wolframite-type MnWO4; r²SCAN (remark: not the ground state); magnetic moment per formula unit 5.00 μB
In3MoO7 (P2_1); r2SCAN+U; magnetic moment per formula unit 1.00 μB
α-TiNBr (Pmmn); HSE06+D3; magnetic moment per formula unit 0.00 μB
Li2MnF6 (P4_2/mnm); HSE03; magnetic moment per formula unit 3.00 μB
CsNb2I7 (Fdd2); r2SCAN+rVV10; magnetic moment per formula unit 0.00 μB
CoNi2Ge (P4/mmm); PBEsol (remark: other calculations of this phase find no net moment); magnetic moment per formula unit 1.02 μB
Sc5S6 (C2/m); PBEsol; magnetic moment per formula unit 0.00 μB
NaIrSn4 (I4/mcm); r²SCAN; magnetic moment per formula unit 0.00 μB
Li5Tm3Mg2N6 (C2); r²SCAN (remark: 4f moments left out); magnetic moment per formula unit 0.00 μB
CsCrTe2 (P6_3/mmc); r²SCAN; magnetic moment per formula unit 0.00 μB
Ni4Pd5Pt2 (C2/m); r²SCAN; magnetic moment per formula unit 6.02 μB
Ge2N3H (P-3); r²SCAN; magnetic moment per formula unit 0.00 μB
Si2BAs (I-42d); r²SCAN; magnetic moment per formula unit 0.00 μB
FePd8 (I4/mmm); PBEsol+SOC; magnetic moment per formula unit 5.74 μB
Ca3Ti2Si3O12 (Ia-3d); r2SCAN+U; magnetic moment per formula unit 0.00 μB
Ba2CuF6 (Cmce); r²SCAN; magnetic moment per formula unit 1.00 μB